| formula | space group | functional | remark | result |
|---|---|---|---|---|
| Sc₂NSe | #166 | r2SCAN | - | energy above hull (E_hull) 103 meV atom⁻¹; E_coh per atom 5.75 eV atom⁻¹; density of states at the Fermi energy 0.42 per eV per atom; Sommerfeld constant without mass enhancement 4.00 mJ/(mol K²); calculated density 4.93 g/cc |
| non-crystalline Sn₀.₅₇Zn₀.₄₃O₁.₅₇ | - | r2SCAN+rVV10 | a learned potential made the glass | phonon entropy S_ph (T = 300 K) 2.51 k_B per atom; E_ZPE 64.9 meV atom⁻¹ |
| NiCaGeSi₂ | #107 | r2SCAN | - | energy above hull (E_hull) 66 meV atom⁻¹; E_coh per atom 4.46 eV atom⁻¹; density of states at the Fermi energy 0.27 per eV per atom; Sommerfeld constant without mass enhancement 3.20 mJ/(mol K²); calculated density 4.56 g/cc |
| Rb₂CN₂ | #12 | r2SCAN | - | heat capacity C_v at 50 K 42.5 J/(mol K); heat capacity C_v at 100 K 71.0 J/(mol K); heat capacity C_v at 200 K 88.5 J/(mol K); heat capacity C_v at 298 K 96.5 J/(mol K); heat capacity C_v at 600 K 110.0 J/(mol K); heat capacity C_v at 1000 K 117.5 J/(mol K) |
| Ru₃LaBa₄O₁₂ | #12 | r2SCAN | - | heat capacity C_v at 50 K 112 J/(mol K); heat capacity C_v at 100 K 220 J/(mol K); heat capacity C_v at 200 K 350 J/(mol K); heat capacity C_v at 298 K 412 J/(mol K); heat capacity C_v at 600 K 472 J/(mol K); heat capacity C_v at 1000 K 490 J/(mol K) |
| CdIn2SnAs4 | I-42m | r2SCAN+rVV10 | - | lattice vibrational entropy at 50 K 52.0 J/(mol K); lattice vibrational entropy at 100 K 125.6 J/(mol K); lattice vibrational entropy at 200 K 237.6 J/(mol K); lattice vibrational entropy at 298 K 311.2 J/(mol K); lattice vibrational entropy at 600 K 447.2 J/(mol K); lattice vibrational entropy at 1000 K 548.0 J/(mol K) |
| BaSbP | #11 | r2SCAN+rVV10 | - | energy above hull (E_hull) 37 meV atom⁻¹; E_coh per atom 3.78 eV atom⁻¹; density of states at the Fermi energy 0.31 per eV per atom; Sommerfeld constant without mass enhancement 2.16 mJ/(mol K²); calculated density 5.26 g/cc; formation energy E_f calculated with spin–orbit coupling (SOC) -0.930 eV atom⁻¹ |
| Rh₉FeSc₂ | #123 | r2SCAN | - | energy above hull (E_hull) 25 meV atom⁻¹; E_coh per atom 5.60 eV atom⁻¹; density of states at the Fermi energy 0.84 per eV per atom; Sommerfeld constant without mass enhancement 23.6 mJ/(mol K²); calculated density 10.33 g/cc |
| ZnPt₆Pd | #123 | r2SCAN | - | energy above hull (E_hull) 5 meV atom⁻¹; E_coh per atom 5.17 eV atom⁻¹; density of states at the Fermi energy 1.00 per eV per atom; Sommerfeld constant without mass enhancement 18.88 mJ/(mol K²); calculated density 18.62 g/cc; formation energy E_f calculated with spin–orbit coupling (SOC) -0.195 eV atom⁻¹ |
| TiZr₂N₄ | #62 | PET-MAD, harmonic, on a structure that the potential relaxed and DFT didn't | - | upper-to-lower edge frequency ratio of the lowest phonon band gap (machine-learning potential, 1 if no gap) 1; vibrational zero-point energy calculated with a machine learning force field 71.9 meV atom⁻¹; MLIP vibrational entropy S_vib at 298 K 116.2 J/(mol K) |
| Ta12Os3Ru | I4/mmm | PBEsol+DMFT | - | Sommerfeld coefficient γ 15.31 mJ/(mol K²) |
| Mg₂Se₃O₈ | #15 | r2SCAN | - | lattice vibrational entropy at 50 K 21 J/(mol K); lattice vibrational entropy at 100 K 68 J/(mol K); lattice vibrational entropy at 200 K 168 J/(mol K); lattice vibrational entropy at 298 K 255 J/(mol K); lattice vibrational entropy at 600 K 445 J/(mol K); lattice vibrational entropy at 1000 K 602 J/(mol K) |
| In₂IrMg₆ | #189 | r2SCAN | - | energy above hull (E_hull) 0.0 meV atom⁻¹; E_coh per atom 2.71 eV atom⁻¹; density of states at the Fermi energy 0.30 per eV per atom; Sommerfeld constant without mass enhancement 6.48 mJ/(mol K²); calculated density 5.07 g/cc; formation energy E_f calculated with spin–orbit coupling (SOC) -0.236 eV atom⁻¹ |
| Zn₆AuIrBa₂ | #225 | r2SCAN | - | energy above hull (E_hull) 57 meV atom⁻¹; E_coh per atom 2.70 eV atom⁻¹; density of states at the Fermi energy 0.33 per eV per atom; Sommerfeld constant without mass enhancement 7.7 mJ/(mol K²); calculated density 7.42 g/cc; formation energy E_f calculated with spin–orbit coupling (SOC) -0.361 eV atom⁻¹ |
| SrBaSiS₄ | #11 | r2SCAN+rVV10 | - | lattice vibrational entropy at 50 K 30.1 J/(mol K); lattice vibrational entropy at 100 K 82.6 J/(mol K); lattice vibrational entropy at 200 K 165.2 J/(mol K); lattice vibrational entropy at 298 K 224.7 J/(mol K); lattice vibrational entropy at 600 K 338.8 J/(mol K); lattice vibrational entropy at 1000 K 426.3 J/(mol K) |
| Ni4Rh2Cu3 | C2/m | r2SCAN | - | energy above hull (E_hull) 60 meV atom⁻¹; E_coh per atom 4.52 eV atom⁻¹; density of states at the Fermi energy 0.93 per eV per atom; Sommerfeld constant without mass enhancement 19.71 mJ/(mol K²); calculated density 9.97 g/cc |
| Co₄W₂Nb | #107 | PBEsol+DMFT | - | Sommerfeld coefficient γ 92.82 mJ/(mol K²) |
| La₂SbS | #164 | r2SCAN+rVV10 | - | energy above hull (E_hull) 45 meV atom⁻¹; E_coh per atom 5.53 eV atom⁻¹; density of states at the Fermi energy 0.42 per eV per atom; Sommerfeld constant without mass enhancement 4.00 mJ/(mol K²); calculated density 6.02 g/cc; formation energy E_f calculated with spin–orbit coupling (SOC) -1.951 eV atom⁻¹ |
| GaAlMn₂LaC | #99 | PBEsol+DMFT | - | Sommerfeld coefficient γ 68.76 mJ/(mol K²) |
| CoLiF₄ | #14 | r2SCAN+U | - | heat capacity C_v at 50 K 16.2 J/(mol K); heat capacity C_v at 100 K 53.4 J/(mol K); heat capacity C_v at 200 K 102.0 J/(mol K); heat capacity C_v at 298 K 123.0 J/(mol K); heat capacity C_v at 600 K 142.2 J/(mol K); heat capacity C_v at 1000 K 147.0 J/(mol K) |
| rocksaline MoMgN₂ | - | r2SCAN | - | lowest zone-center optical phonon frequency (negative if imaginary) 124.7 cm⁻¹; orientation-averaged linear thermal expansion coefficient α_L(300 K) 5.369 10⁻⁶/K; linear thermal expansivity normal to the c-axis at room temperature 5.139 10⁻⁶/K; linear thermal expansion coefficient parallel to the c axis at room temperature 5.828 10⁻⁶/K; Grüneisen parameter at room temperature 1.480; molar heat capacity at constant pressure and 300 K 67.72 J/(mol K) |
| GaIr₄La₂P₃ | #115 | r2SCAN | - | energy above hull (E_hull) 58 meV atom⁻¹; E_coh per atom 5.96 eV atom⁻¹; density of states at the Fermi energy 0.55 per eV per atom; Sommerfeld constant without mass enhancement 12.9 mJ/(mol K²); calculated density 11.62 g/cc; formation energy E_f calculated with spin–orbit coupling (SOC) -1.017 eV atom⁻¹ |
| CaSr₂Ba₅ | #26 | r2SCAN | - | energy above hull (E_hull) 25 meV atom⁻¹; E_coh per atom 1.98 eV atom⁻¹; density of states at the Fermi energy 1.03 per eV per atom; Sommerfeld constant without mass enhancement 19.36 mJ/(mol K²); calculated density 3.05 g/cc |
| Mn4Cu2Ga3 | P-6m2 | r2SCAN | - | energy above hull (E_hull) 39 meV atom⁻¹; E_coh per atom 3.41 eV atom⁻¹; density of states at the Fermi energy 0.44 per eV per atom; Sommerfeld constant without mass enhancement 9.45 mJ/(mol K²); calculated density 7.34 g/cc |